DFT results

Al4GeO8 (space group C2/m, #12)
functional: r2SCAN
electron effective mass along b: 0.37 mₑ
electron effective mass in a direction tilted 16 degrees from the perpendicular to the ab plane: 0.47 mₑ
electron effective mass m_e* at 16° from a: 0.52 mₑ

wolframite InNbO4
functional: r2SCAN
electron effective mass m_e* at 27° from a: 1.2 mₑ
electron effective mass in a direction tilted 27 degrees from the perpendicular to the ab plane: 1.7 mₑ
electron effective mass along b: 2.1 mₑ